Simulation summary

When YNiAl (P-62m) is calculated with PET-OMat-S (machine-learned potential), the volume of the unit cell is 163.4 Å³, the number of formula units Z is 3 and the volume per atom is 18.16 Å³.

When Bi2BaS2O4 (C2) is calculated with PBEsol, the cell volume is 361.9 Å³ and the number of formula units Z is 2.

When V2CN (R-3m) is calculated with r2SCAN, the unit-cell volume (hexagonal axes, 12 atoms) is 105.5 Å³.

We ran r2SCAN on ZnCdSiO4 (P2/m) and found that its volume of the unit cell (14 atoms) is 140.1 Å³.

When K5V3O10 (P41212) is calculated with r2SCAN, the unit cell volume (Z = 4) is 1242 Å³.

When InAlSe2 (R3m) is calculated with PET-OMat-S (machine-learned potential), the unit cell volume (hexagonal axes) is 286.7 Å³ and the number of formula units Z is 3.

When Sr2GeO4 (P21/c) is calculated with r2SCAN, the volume of the unit cell is 417.2 Å³ and the number of atoms in the cell is 28.

We ran r²SCAN+rVV10 on CdTe3 (Cc) and found that its unit cell volume (Z = 4) is 516.8 Å³.

We ran LDA on NbAgO3 (P4mm) and found that its cell volume is 60.59 Å³ and its number of formula units Z is 1.

We ran LDA on AuPtY2 (Amm2) and found that its unit cell volume is 173.0 Å³ and its number of formula units Z is 2.

We ran HSE06 on Au2V3 (I4/mmm) and found that its conventional cell volume (Z = 2) is 146.7 Å³.

When Y6Ga2Se9S3 (P1) is calculated with MACE-MPA-0 (machine-learned potential), the unit cell volume (20 atoms) is 512.6 Å³.